First-principles data

| crystal | space group | method | result |
|---|---|---|---|
| BiLiBr<sub>4</sub> | C2/m | PET-OMAD-S+D3(BJ) (machine-learned potential) | cell volume V (Z = 2) 326.8 Å³; volume per atom 27.23 Å³ |
| zinc blende aluminum phosphide | - | r²SCAN | cell volume V (8 atoms) 164.4 Å³ |
| V<sub>5</sub>Sc | Cmmm | HSE03+SOC | cell volume V 176.6 Å³; number of atoms in the cell 12 |
| Re<sub>6</sub>Cu<sub>3</sub>TlTe<sub>3</sub>Se<sub>3</sub>S<sub>5</sub> | R3c | r²SCAN | cell volume V (hexagonal axes) 2708 Å³; number of atoms in the cell 126 |
| Cu<sub>3</sub>NiW<sub>2</sub>Ti<sub>2</sub> | I4mm | MACE-MPA-0 (machine-learned potential) | cell volume V 223.3 Å³; number of atoms in the cell 16 |
| FeCr<sub>3</sub>Ta<sub>2</sub> | R-3m | PET-OMat-S (machine-learned potential) | cell volume V (hexagonal axes) 244.7 Å³; number of atoms in the cell 18 |
| TiZr<sub>2</sub>Ca<sub>3</sub>O<sub>9</sub> | P3c1 | r²SCAN | cell volume V (Z = 2) 378.9 Å³ |
| Pt<sub>9</sub>Y<sub>2</sub>Ge<sub>3</sub> | C2/c | r²SCAN | cell volume V 938.6 Å³; number of atoms in the cell 56; volume per atom 16.76 Å³ |
| Pd<sub>2</sub>RuW<sub>2</sub>Si<sub>4</sub> | P3m1 | r2SCAN+rVV10 | cell volume V (9 atoms) 146.5 Å³ |
| Nb<sub>4</sub>Ta<sub>2</sub>Se<sub>15</sub> | Cm | SevenNet-l3i5 (machine-learned potential) | cell volume V (42 atoms) 1145 Å³ |
| Mn<sub>3</sub>Cu<sub>2</sub>S<sub>4</sub> | Cc | r²SCAN | cell volume V (36 atoms) 681.8 Å³ |
| D022 vanadium trialuminide | I4/mmm | r²SCAN | cell volume V (8 atoms) 115.5 Å³ |